At the r2SCAN + SOC level, valence-band holes in La<sub>2</sub>HfO<sub>5</sub> [C2/c] shows a S (300 K, doping 1e+18 cm⁻³) of 723 uV/K, a S (300 K, doping 1e+19 cm⁻³) of 524 uV/K, a S (300 K, doping 1e+20 cm⁻³) of 327 uV/K and a S (300 K, doping 1e+21 cm⁻³) of 139 uV/K.
According to r2SCAN + SOC, electrons in Ca4SnSe5 [C2/m] has a S (300 K, doping 1e+18 cm⁻³) of -497 uV/K, a S (300 K, doping 1e+19 cm⁻³) of -304 uV/K, a S (300 K, doping 1e+20 cm⁻³) of -133 uV/K and a S (300 K, doping 1e+21 cm⁻³) of -33 uV/K.
At the HSE06 + SOC level, free carriers (electrons) in SrAg<sub>2</sub>GeSe<sub>4</sub> [I222] shows a S (300 K, doping 1e+18 cm⁻³) of -375 uV/K, a S (300 K, doping 1e+19 cm⁻³) of -197 uV/K, a S (300 K, doping 1e+20 cm⁻³) of -69 uV/K and a S (300 K, doping 1e+21 cm⁻³) of -46 uV/K.
At the HSE06 + SOC level, valence-band holes in CaTe<sub>2</sub>O<sub>5</sub> [P2<sub>1</sub>/c] shows a S (300 K, doping 1e+18 cm⁻³) of 667 uV/K, a S (300 K, doping 1e+19 cm⁻³) of 469 uV/K and a S (300 K, doping 1e+20 cm⁻³) of 273 uV/K.
According to HSE06 + SOC, valence-band holes in MoP<sub>2</sub> [Cmc2<sub>1</sub>] has a S (300 K, doping 1e+18 cm⁻³) of 3 uV/K, a S (300 K, doping 1e+19 cm⁻³) of 3 uV/K, a S (300 K, doping 1e+20 cm⁻³) of 3 uV/K and a S (300 K, doping 1e+21 cm⁻³) of 5 uV/K.
According to HSE06 + SOC, free carriers (electrons) in CsAlSiO<sub>4</sub> [Pna2<sub>1</sub>] has a S (300 K, doping 1e+18 cm⁻³) of -386 uV/K, a S (300 K, doping 1e+19 cm⁻³) of -197 uV/K and a S (300 K, doping 1e+20 cm⁻³) of -59 uV/K.
At the r2SCAN + SOC level, valence-band holes in Sr<sub>2</sub>Sc<sub>2</sub>O<sub>5</sub> [C2/m] shows a S (300 K, doping 1e+18 cm⁻³) of 634 uV/K, a S (300 K, doping 1e+19 cm⁻³) of 437 uV/K, a S (300 K, doping 1e+20 cm⁻³) of 248 uV/K and a S (300 K, doping 1e+21 cm⁻³) of 102 uV/K.
According to r2SCAN + SOC, free carriers (electrons) in Sn<sub>3</sub>As<sub>2</sub>Te<sub>2</sub>S<sub>4</sub> [R-3m] (remark: The undoped crystal's own electrons and holes change the coefficient by 10 μV/K or more up to 10¹⁸ per cm³ at 300 K, up to 10¹⁹ at 600 K and up to 10²⁰ at 900 K, and the second set's often at heavier doping and lower temperature too. Those values, of which some even have their sign reversed, hang on the gap, and on giving electrons and holes the same relaxation time. r2SCAN usually makes a gap too narrow. HSE06 gives these bands a gap of 0.18 eV) has a S (300 K, doping 1e+19 cm⁻³) of -151 uV/K, a S (300 K, doping 1e+20 cm⁻³) of -66 uV/K and a S (300 K, doping 1e+21 cm⁻³) of -42 uV/K.
At the HSE06 + SOC level, holes in CuZnGaSe3 [Cm] shows a S (300 K, doping 1e+18 cm⁻³) of 517 uV/K, a S (300 K, doping 1e+19 cm⁻³) of 323 uV/K, a S (300 K, doping 1e+20 cm⁻³) of 148 uV/K and a S (300 K, doping 1e+21 cm⁻³) of 30 uV/K.
According to HSE06 + SOC, valence-band holes in BeAlB [F-43m] has a S (300 K, doping 1e+18 cm⁻³) of 462 uV/K, a S (300 K, doping 1e+19 cm⁻³) of 322 uV/K, a S (300 K, doping 1e+20 cm⁻³) of 140 uV/K and a S (300 K, doping 1e+21 cm⁻³) of 32 uV/K.
According to r2SCAN + SOC, holes in Ba2MgUO6 [Fm-3m] (remark: The holes are so heavy that they may hop rather than move in bands, which the calculation assumes) has a S (300 K, doping 1e+18 cm⁻³) of 823 uV/K, a S (300 K, doping 1e+19 cm⁻³) of 625 uV/K, a S (300 K, doping 1e+20 cm⁻³) of 426 uV/K and a S (300 K, doping 1e+21 cm⁻³) of 224 uV/K.
According to r2SCAN + SOC, free carriers (electrons) in ordered Mg<sub>0.75</sub>Hg<sub>0.25</sub>O [Cmmm] has a S (300 K, doping 1e+18 cm⁻³) of -324 uV/K, a S (300 K, doping 1e+19 cm⁻³) of -144 uV/K and a S (300 K, doping 1e+20 cm⁻³) of -39 uV/K.
At the r2SCAN + SOC level, holes in Pb5Zr4TiO15 [Cm] shows a S (300 K, doping 1e+18 cm⁻³) of 536 uV/K, a S (300 K, doping 1e+19 cm⁻³) of 340 uV/K, a S (300 K, doping 1e+20 cm⁻³) of 169 uV/K and a S (300 K, doping 1e+21 cm⁻³) of 58 uV/K.
According to r2SCAN + SOC, free carriers (electrons) in Hg<sub>3</sub>TeS<sub>2</sub> [Cc] (remark: The undoped crystal's own electrons and holes change the coefficient by 10 μV/K or more up to 10¹⁸ per cm³ at 300 K, up to 10¹⁹ at 600 K and up to 10¹⁹ at 900 K, and the second set's often at heavier doping and lower temperature too. Those values hang on the gap, and on giving electrons and holes the same relaxation time. r2SCAN usually makes a gap too narrow) has a S (300 K, doping 1e+18 cm⁻³) of -80 uV/K and a S (300 K, doping 1e+19 cm⁻³) of -59 uV/K.
According to HSE06 + SOC, valence-band holes in PdPS [Pbcn] has a S (300 K, doping 1e+18 cm⁻³) of 733 uV/K, a S (300 K, doping 1e+19 cm⁻³) of 534 uV/K, a S (300 K, doping 1e+20 cm⁻³) of 336 uV/K and a S (300 K, doping 1e+21 cm⁻³) of 137 uV/K.
At the r2SCAN + SOC level, valence-band holes in YF<sub>3</sub> [P6<sub>3</sub>/m] shows a S (300 K, doping 1e+18 cm⁻³) of 712 uV/K, a S (300 K, doping 1e+19 cm⁻³) of 513 uV/K, a S (300 K, doping 1e+20 cm⁻³) of 316 uV/K and a S (300 K, doping 1e+21 cm⁻³) of 127 uV/K.
According to r2SCAN + SOC, valence-band holes in SnB<sub>2</sub>S<sub>4</sub> [Cccm] has a S (300 K, doping 1e+18 cm⁻³) of 570 uV/K, a S (300 K, doping 1e+19 cm⁻³) of 372 uV/K, a S (300 K, doping 1e+20 cm⁻³) of 179 uV/K and a S (300 K, doping 1e+21 cm⁻³) of 41 uV/K.
At the r2SCAN + SOC level, valence-band holes in SrZr<sub>4</sub>(PO<sub>4</sub>)<sub>6</sub> [R-3] (remark: The holes are so heavy that they may hop rather than move in bands, which the calculation assumes) shows a S (300 K, doping 1e+18 cm⁻³) of 779 uV/K, a S (300 K, doping 1e+19 cm⁻³) of 580 uV/K, a S (300 K, doping 1e+20 cm⁻³) of 382 uV/K and a S (300 K, doping 1e+21 cm⁻³) of 181 uV/K.
At the r2SCAN + SOC level, free carriers (electrons) in CsCl-type TlI [Pm-3m] (remark: The undoped crystal's own electrons and holes change the coefficient by 10 μV/K or more up to 10¹⁸ per cm³ at 900 K, and the second set's often at heavier doping and lower temperature too. Those values hang on the gap, and on giving electrons and holes the same relaxation time. r2SCAN usually makes a gap too narrow. HSE06 gives these bands a gap of 1.26 eV) shows a S (300 K, doping 1e+18 cm⁻³) of -327 uV/K, a S (300 K, doping 1e+19 cm⁻³) of -147 uV/K and a S (300 K, doping 1e+20 cm⁻³) of -41 uV/K.
At the HSE06 + SOC level, free carriers (electrons) in Ta<sub>2</sub>W<sub>2</sub>O<sub>11</sub> [R-3m] shows a S (300 K, doping 1e+18 cm⁻³) of -460 uV/K, a S (300 K, doping 1e+19 cm⁻³) of -267 uV/K, a S (300 K, doping 1e+20 cm⁻³) of -105 uV/K and a S (300 K, doping 1e+21 cm⁻³) of -40 uV/K.
According to HSE06 + SOC, free carriers (electrons) in tetragonal Bi<sub>4</sub>Ti<sub>3</sub>O<sub>12</sub> has a S (300 K, doping 1e+18 cm⁻³) of -412 uV/K, a S (300 K, doping 1e+19 cm⁻³) of -223 uV/K, a S (300 K, doping 1e+20 cm⁻³) of -67 uV/K and a S (300 K, doping 1e+21 cm⁻³) of -37 uV/K.
At the r2SCAN + SOC level, holes in cubic CdO2 [Pa-3] shows a S (300 K, doping 1e+18 cm⁻³) of 618 uV/K, a S (300 K, doping 1e+19 cm⁻³) of 421 uV/K, a S (300 K, doping 1e+20 cm⁻³) of 232 uV/K and a S (300 K, doping 1e+21 cm⁻³) of 91 uV/K.
At the r2SCAN + SOC level, valence-band holes in Ca<sub>12</sub>Al<sub>14</sub>O<sub>33</sub> [I-4] (remark: The holes are so heavy that they may hop rather than move in bands, which the calculation assumes) shows a S (300 K, doping 1e+18 cm⁻³) of 727 uV/K, a S (300 K, doping 1e+19 cm⁻³) of 528 uV/K and a S (300 K, doping 1e+20 cm⁻³) of 328 uV/K.
At the r2SCAN + SOC level, free carriers (electrons) in Tl<sub>2</sub>HgSiSe<sub>4</sub> [I-42m] (remark: The undoped crystal's own electrons and holes change the coefficient by 10 μV/K or more up to 10¹⁸ per cm³ at 900 K, and the second set's often at heavier doping and lower temperature too. Those values hang on the gap, and on giving electrons and holes the same relaxation time. r2SCAN usually makes a gap too narrow. HSE06 gives these bands a gap of 1.10 eV) shows a S (300 K, doping 1e+18 cm⁻³) of -430 uV/K, a S (300 K, doping 1e+19 cm⁻³) of -239 uV/K, a S (300 K, doping 1e+20 cm⁻³) of -95 uV/K and a S (300 K, doping 1e+21 cm⁻³) of -23 uV/K.